We ran r²SCAN on the (11-21) surface of Ni3N (P6322) (ending in half a plane of N over 3 Ni) and found that its electron work function is 5.12 eV.